Calculated properties

We ran Slack's formula on r2SCAN+rVV10's elastic constants on Pt1 S1 Si1 (P2_13) and found that its lattice thermal conductivity at 300 K from the Slack model is 14.1 W/(m K).